DFT results

[r2SCAN+U] FeAsO4 (Pnma): conventional cell volume = 284.6 Å³, number of formula units Z = 4
[HSE] Zn₂KCsO₃ (Cm): conventional cell volume = 241.6 Å³, number of atoms in the cell = 14
[MACE-MPA-0 (machine-learned potential)] Cu₂SbTe (Amm2): conventional cell volume (Z = 2) = 173.7 Å³
[r²SCAN] SnTi₄CdC₂ (P6̄m2): conventional cell volume = 119.2 Å³, number of formula units Z = 1
[GGA-PBE] Gd₂EuBaO₅ (Cmcm): conventional cell volume = 603.0 Å³, number of atoms in the cell = 36
[GGA-PBE] Bi₃SbSeTe₅ (Cm): conventional cell volume (Z = 2) = 705.7 Å³
[revPBE] TiVCN (R3m): conventional cell volume (hexagonal axes, 12 atoms) = 114.2 Å³
[SevenNet-0 (machine-learned potential)] LaBa₃O₄ (C2/m): conventional cell volume (16 atoms) = 334.8 Å³, volume per atom = 20.93 Å³
[r²SCAN] Sr₂Cu₂CmRuO₉ (P3m1): conventional cell volume (15 atoms) = 173.7 Å³
[HISS] NbRb₃S₂Te₂ (Fmm2): conventional cell volume = 1255 Å³, number of formula units Z = 4
[GGA-PBE] WSMoO₉ (P2/m): conventional cell volume (12 atoms) = 160.8 Å³
[DFT-LDA] Zn₂AsI (R3m): conventional cell volume (hexagonal axes, 12 atoms) = 309.5 Å³
[r²SCAN] NaBO2 (P21/c): conventional cell volume (Z = 4) = 165.0 Å³, volume per atom = 10.31 Å³
[HSE] SnCaI₄ (C2/m): conventional cell volume (Z = 2) = 551.9 Å³
[r²SCAN] Mg₂PbO₃ (Immm): conventional cell volume = 149.3 Å³, number of atoms in the cell = 12
[HSE] BaGeF6 (R-3): conventional cell volume (hexagonal axes, Z = 3) = 435.1 Å³, volume per atom = 18.13 Å³